Computed values

DFT-r2SCAN predicts that CrFe2Rh5 in No. 55 has a hull distance of 55 meV/atom, a cohesive energy of 5.14 eV per atom, a D(EF) of 0.88 per eV per atom, a bare linear specific-heat coefficient γb of 16.56 mJ/(mol K²) and a mass density of 10.48 g/cc.
r²SCAN+U gives NiSnTeO6 in No. 163 a S_vib(50 K) of 5.4 J/(mol K), a S_vib(100 K) of 27.9 J/(mol K), a S_vib(200 K) of 89.1 J/(mol K), a S_vib(298 K) of 145.8 J/(mol K), a S_vib(600 K) of 277.2 J/(mol K) and a S_vib(1000 K) of 385.2 J/(mol K).
DFT-r2SCAN gives W13Mn3 in No. 38 a hull distance of 113 meV/atom, a cohesive energy of 6.97 eV per atom, a D(EF) of 0.47 per eV per atom, a bare linear specific-heat coefficient γb of 17.9 mJ/(mol K²), a mass density of 17.28 g/cc and a formation energy E_f calculated with spin–orbit coupling (SOC) of 0.118 eV per atom.
DFT-r2SCAN gives Ba2Pd5Ge3 in No. 72 a hull distance of 62 meV/atom, a cohesive energy of 4.27 eV per atom, a D(EF) of 0.58 per eV per atom, a bare linear specific-heat coefficient γb of 13.6 mJ/(mol K²) and a mass density of 8.04 g/cc.
DFT-r2SCAN gives MgSc2TaN4 in No. 10 a hull distance of 27 meV/atom, a cohesive energy of 6.37 eV per atom, a D(EF) of 0.15 per eV per atom, a bare linear specific-heat coefficient γb of 2.80 mJ/(mol K²), a mass density of 6.76 g/cc and a formation energy E_f calculated with spin–orbit coupling (SOC) of -1.757 eV per atom.
DFT-r2SCAN predicts that Zn3P2S8 in No. 118 has a Cv (T = 50 K) of 73 J/(mol K), a Cv (T = 100 K) of 152 J/(mol K), a Cv (T = 200 K) of 240 J/(mol K), a Cv (T = 298 K) of 278 J/(mol K), a Cv (T = 600 K) of 311 J/(mol K) and a Cv (T = 1000 K) of 320 J/(mol K).
DFT-r2SCAN predicts that Yb5Si3O12S in No. 176 has a hull distance of 0.0 meV/atom, a cohesive energy of 6.22 eV per atom, a D(EF) of 0.91 per eV per atom, a bare linear specific-heat coefficient γb of 44.9 mJ/(mol K²), a mass density of 7.34 g/cc and a formation energy E_f calculated with spin–orbit coupling (SOC) of -3.327 eV per atom. Experimentally, it has a density of 7.34 g/cm³ (hexagonal, single crystal, X-ray density).
DFT-r2SCAN gives BaPd2Ag in No. 166 a hull distance of 87 meV/atom, a cohesive energy of 3.69 eV per atom, a D(EF) of 0.32 per eV per atom, a bare linear specific-heat coefficient γb of 3.04 mJ/(mol K²) and a mass density of 7.63 g/cc.
r²SCAN+rVV10 gives Ba3SrPt in No. 12 a hull distance of 0.0 meV/atom, a cohesive energy of 3.38 eV per atom, a D(EF) of 0.64 per eV per atom, a bare linear specific-heat coefficient γb of 7.50 mJ/(mol K²), a mass density of 4.54 g/cc and a formation energy E_f calculated with spin–orbit coupling (SOC) of -0.409 eV per atom.
DFT-r2SCAN gives Y3Sc3Ni in No. 12 a hull distance of 116 meV/atom, a cohesive energy of 4.19 eV per atom, a D(EF) of 1.06 per eV per atom, a bare linear specific-heat coefficient γb of 17.57 mJ/(mol K²) and a mass density of 4.18 g/cc.
DFT-r2SCAN predicts that LuPd2Ge in No. 62 has a hull distance of 0.0 meV/atom, a cohesive energy of 5.01 eV per atom, a D(EF) of 0.28 per eV per atom, a bare linear specific-heat coefficient γb of 2.64 mJ/(mol K²) and a mass density of 10.86 g/cc.
r²SCAN+rVV10 gives Sr5As2OS in P4/mmm a S_vib(50 K) of 58.5 J/(mol K), a S_vib(100 K) of 151.2 J/(mol K), a S_vib(200 K) of 279.0 J/(mol K), a S_vib(298 K) of 361.8 J/(mol K), a S_vib(600 K) of 513.9 J/(mol K) and a S_vib(1000 K) of 627.3 J/(mol K).
r²SCAN+U predicts that CaFeF5 in No. 14 has a Cv (T = 50 K) of 30.1 J/(mol K), a Cv (T = 100 K) of 74.9 J/(mol K), a Cv (T = 200 K) of 126.7 J/(mol K), a Cv (T = 298 K) of 147.7 J/(mol K), a Cv (T = 600 K) of 166.6 J/(mol K) and a Cv (T = 1000 K) of 171.5 J/(mol K).
DFT-r2SCAN gives Hf4Rh2In5 in P2/m a hull distance of 20 meV/atom, a cohesive energy of 4.91 eV per atom, a D(EF) of 0.38 per eV per atom, a bare linear specific-heat coefficient γb of 9.9 mJ/(mol K²), a mass density of 10.86 g/cc and a formation energy E_f calculated with spin–orbit coupling (SOC) of -0.522 eV per atom.
DFT-r2SCAN gives Fe4ZnC in C2/c a hull distance of 120 meV/atom, a cohesive energy of 4.51 eV per atom, a D(EF) of 0.59 per eV per atom, a bare linear specific-heat coefficient γb of 8.40 mJ/(mol K²) and a mass density of 7.58 g/cc.
DFT-r2SCAN predicts that SrRhAs2 in No. 63 has a hull distance of 38 meV/atom, a cohesive energy of 4.15 eV per atom, a D(EF) of 0.54 per eV per atom, a bare linear specific-heat coefficient γb of 5.08 mJ/(mol K²) and a mass density of 6.63 g/cc.